{"compound": "intermetallic Ti2CuGa", "space_group": "P4/mmm", "method": "PBEsol", "lowest Γ-point phonon frequency excluding acoustic modes (imaginary reported as negative) [cm-1]": 137.6, "ab-plane electron-phonon resistivity at 300 K [μΩ·cm]": 22.45, "phonon-induced electrical resistivity in the c direction at 300 K [μΩ·cm]": 38.28, "electron-phonon interaction constant lambda": 0.371, "average distance an electron travels between collisions at 300 K [nm]": 5.052}
{"compound": "AsTeI", "space_group": "P3m1", "system": "gap: HSE06, wavelength: 589, thickness: 500", "method": "r²SCAN+rVV10 with independent particles and HSE06's gap, where absorption reaches 1 per μm", "remark": "by direct transitions alone, 0.12 eV above the indirect gap", "optical absorption edge taken at α = 1 μm⁻¹ [eV]": 1.55}
{"compound": "Pt2Si3", "space_group": "P63/mmc", "system": "neutral Pt vacancy, 30-atom cell, Si-rich", "method": "PBE", "remark": "doubtful: it includes the strain energy of another functional's geometry", "formation energy [eV]": 0.78}
{"compound": "β-AlCo", "method": "r2SCAN", "minimum over directions of the r2SCAN phonon-limited resistivity ρ at 300 K [μΩ·cm]": 3.47, "resistivity anisotropy ρ_max/ρ_min (r2SCAN)": 1, "electrical resistivity due to phonon scattering at 77 K, calculated with Ziman's formula and the r2SCAN functional [μΩ·cm]": 0.24, "temperature coefficient of the phonon-limited resistivity at 300 K in r2SCAN [% per K]": 0.43, "electron transport lifetime τtr at 300 K (Drude model, r2SCAN) [fs]": 97.3, "Drude plasma frequency calculated with r2SCAN [eV]": 3.81}
{"compound": "intermetallic La2Pt2In", "space_group": "P4/mbm", "method": "PBE", "mass density [g cm⁻³]": 10.35, "energy relative to the most stable decomposition products [meV atom⁻¹]": 3, "E_coh per atom [eV per atom]": 5.42, "total density of states (TDOS) at EF [per eV per atom]": 0.66}
{"compound": "MgCdSe2", "space_group": "Pna21", "method": "r2SCAN", "enthalpy of formation [eV per atom]": -1.12}
{"compound": "ordered Li0.8Na0.2F", "space_group": "I4/mmm", "system": "under +3.38% shear between [001] and [100]", "method": "mBJ", "remark": "doubtful", "hole effective mass (harmonic mean over directions) [m_0]": 3.422}
{"compound": "lithium rhenium fluoride LiReF5", "space_group": "P-1", "method": "r2SCAN", "computed minimum direct band gap [eV]": 2.13}